DFT results

| formula | symmetry | case | method | remark | result |
|---|---|---|---|---|---|
| Ba₂ZnSc(BO₃)₃ | P-1, triclinic | - | DFT-r2SCAN | - | m*_h (13° off [01−1]) 6.9 m₀; effective hole mass along a direction tilted 27° from the normal to the b–c plane 18 m₀; m*_h (8° off [1−1−1]) 29 m₀ |
| Lu3Mn3Ga2Si | P-62m | - | DFT-r2SCAN | - | V_zz(Lu) 8.28 ×10²¹ V/m²; asymmetry parameter of the electric field gradient at Lu 0.83; Lu NQCC (absolute value) 698 MHz; frequency of the uppermost Lu NQR line 139 MHz; V_zz(Mn) -2.96 ×10²¹ V/m²; asymmetry parameter of the electric field gradient at Mn 0.85 |
| Ta2C | P-31m | - | LAK | - | electronic DOS in a window of about ±0.2 eV centered on the Fermi energy 0.300 states/eV per atom |
| MgCdSnO₄ | Imma, orthorhombic | - | DFT-r2SCAN | - | shear elastic modulus 51.8 GPa; Young's modulus E 138 GPa; lateral contraction ratio ν 0.34; density ρ 5.98 g/cc; B 141 GPa; elastic anisotropy index Aᵁ 1.1 |
| NiO2 | P63mc | (0001) surface, ending in O over Ni | r²SCAN+U+rVV10 | - | γ_avg 0.20 J/m2; cleavage energy 25.4 meV/Å²; tensile surface stress averaged over both faces and all in-plane directions 0.2 N/m |
| Sr₂GdCu₂GaO₇ | Ima2, orthorhombic | - | r²SCAN and HSE06 | - | max. polar LO freq. 714 cm⁻¹ |
| Ni₃Sn₄(001)/MgO(100) stack, lattice match 2 | - | - | r²SCAN+rVV10 | this method failed a lab check: work of separation | work of separation per unit area 0.525 J/m2 |
| RbBr₂Cl | R3m, rhombohedral | - | r²SCAN + spin-orbit coupling | - | E_g (r2SCAN+SOC) 2.23 eV |